{"compound": "ZnNbTi2C", "space_group": "P4/mmm, No. 123", "method": "r2SCAN", "calculated band gap [eV]": 0.00}
{"compound": "Ru2NiSrO8", "space_group": "C2/m, No. 12", "method": "r2SCAN+U", "44 component of the elastic stiffness tensor in Voigt notation [GPa]": 36.9, "55 component of the elastic stiffness tensor in Voigt notation [GPa]": 26.5, "66 component of the elastic stiffness tensor in Voigt notation [GPa]": 10.8, "15 component of the elastic stiffness tensor in Voigt notation [GPa]": -20.2, "25 component of the elastic stiffness tensor in Voigt notation [GPa]": -4.9, "35 component of the elastic stiffness tensor in Voigt notation [GPa]": -8.0}
{"compound": "Sc7NCl12", "space_group": "R-3, No. 148", "method": "r2SCAN", "density of electronic states at ε_F [per eV per atom]": 0.16}
{"compound": "Fm-3m ZrN(100) on R-3c Ga2O3(01-12)", "method": "r2SCAN+rVV10", "remark": "this method failed a lab check: work of separation", "ideal work of separation [J/m²]": 1.57}
{"compound": "Pd2CoTe6", "space_group": "P-31m, No. 162", "method": "r2SCAN+rVV10", "interband ε_2 at 0.5 eV": 72, "interband ε_2 at 0.75 eV": 50, "interband ε_2 at 1 eV": 39, "interband ε_2 at 1.25 eV": 37, "interband ε_2 at 1.5 eV": 30, "interband ε_2 at 2 eV": 21}
{"compound": "ErNaCs2F6", "space_group": "Fm-3m, No. 225", "system": "electrons as charge carriers", "method": "HSE06", "maximum PF/τ at 300 K [×10¹⁰ W/(m K² s)]": 2.8, "maximum PF/τ at 600 K [×10¹⁰ W/(m K² s)]": 7.8, "maximum PF/τ at 900 K [×10¹⁰ W/(m K² s)]": 14}
{"compound": "AlCrS3", "space_group": "Cmc21", "method": "r2SCAN+rVV10", "K/G": 1.81, "v_l [km/s]": 5.18, "v_t [km/s]": 2.92, "average elastic wave velocity v_m [km/s]": 3.25, "Debye temperature θ_D [K]": 360, "minimal lattice thermal conductivity (k_min) [W m⁻¹ K⁻¹]": 0.85}
{"compound": "IrKSe2", "space_group": "R3m, No. 160", "method": "SevenNet-l3i5 (machine-learned potential)", "ΔE_f [eV/atom]": -0.59}
{"compound": "Nb", "space_group": "Fddd, No. 70", "method": "r2SCAN", "volume-specific absorption cross-section σ_abs/V of a small sphere in H₂O (400–700 nm) [μm²/μm³]": 11, "volume-specific absorption cross-section σ_abs/V of a small sphere in H₂O (700–1350 nm) [μm²/μm³]": 4.0}
{"compound": "AsNO", "space_group": "P-4, No. 81", "method": "sX-LDA", "calculated minimum direct energy gap [eV]": 3.170}
{"compound": "AgMgYLa", "space_group": "F-43m, No. 216", "method": "r2SCAN", "interband ε_2 at 3 eV": 10, "interband ε_2 at 5 eV": 6.8}
{"compound": "C10H8N2O8Se2V2", "space_group": "P-1, No. 2", "method": "r2SCAN+rVV10", "N 2p orbital occupancy per atom": 3.3, "normalized first moment of the occupied N 2p projected density of states about the VBM [eV]": -5.57, "H 1s orbital occupancy per atom": 0.6, "normalized first moment of the occupied H 1s projected density of states about the VBM [eV]": -6.92, "V 3d orbital occupancy per atom": 3.1, "normalized first moment of the occupied V 3d projected density of states about the VBM [eV]": -3.42}